Ge3 Pt2 [P21/m, No. 11] by r2SCAN meta-GGA → stiffness coefficient c46 0.9 GPa
chalcopyrite AgGaSe2 [I-42d], Ga vacancy, in the growth that favours it most by r2SCAN with HSE06 band edges → formation energy (charge +2, Fermi level at VBM) 1.89 eV, formation energy (charge +1, Fermi level at VBM) 2.12 eV, formation energy (charge -2, Fermi level at VBM) 3.17 eV, formation energy (charge -3, Fermi level at VBM) 4.39 eV
Mn1 Si1 Sm1 [P4/nmm, No. 129] by r2SCAN+rVV10, from the Fermi surface → mean plasma energy ħω_p 2.20 eV
Ir1 Mo1 O6 Ru1 [P3m1, No. 156], (0001) biaxial strain, ε = -3.6% by PET-OMat-S (machine-learned potential) → cell volume per atom 9.8 A^3/atom
F8 Ga2 Ta1 [C2/m, No. 12] by rVV10 → lowest zone-center optical phonon frequency (negative if imaginary) -80.44 cm⁻¹
O8 Pt1 S2 [P21/c, No. 14] by r2SCAN+rVV10 shifted to the HSE06 gap → calculated absorption onset relative to the band gap 0.00 eV, direct-transition absorption onset at α = 10 × 10⁴ cm⁻¹ 0.96 eV, α_dir(589 nm) 3.2 per μm, maximum theoretical PV efficiency for a 0.5-micrometer-thick absorber (direct absorption only) 30.5 %
TmCo2Si2 [I4/mmm] by r2SCAN meta-GGA → average net Bader charge per Tm atom 1.66 e, average net Bader charge per Co atom -0.67 e, average net Bader charge per Si atom -0.16 e
alpha-quartz SiO2 [P3221], Ge on Si's site next to Sn on Si's site by PBE0 (remark: the host may rearrange around Ge_Si–Sn_Si(-2); a lower state of Ge_Si–Sn_Si(-2) may be missing) → (1−/2−) CTL above the VBM 6.85 eV
Cu1 Ta2 W2 [I4/mmm, No. 139] by PET-OMat-S (machine-learned potential) → modulus of rigidity (Hill average) 71.51 GPa, E_Hill 193.8 GPa, C11 309.5 GPa, C12 195.2 GPa, C13 188.0 GPa, C33 260.6 GPa
Ga7 P5 Sb2 [R3m, No. 160] by HISS → calculated lowest direct band-gap energy E_dir 0.900 eV, directionally averaged hole effective mass (harmonic mean) 0.205 m_e
Ge2 Ni1 [Fm-3m, No. 225] by r2SCAN meta-GGA → plasma frequency ω_p 6.5 eV, rms Fermi velocity 0.85 ×10⁶ m/s, spin-summed Fermi-level DOS 0.34 per eV per atom, total e–ph coupling constant 0.40, electron–phonon transport coupling constant λ_tr 0.43, median phonon energy weighted by α_tr²F(ω)/ω 15 meV
In1 N1 Zr2 [P63/mmc, No. 194] by r2SCAN meta-GGA → shear modulus G 86.2 GPa, E-modulus 215 GPa, transverse contraction ratio 0.25, density 7.40 g/cc, modulus of hydrostatic compression 143 GPa, universal elastic anisotropy index 0.07; vs expt.: density = 7.53 g/cm³ (theoretical density from lattice parameters)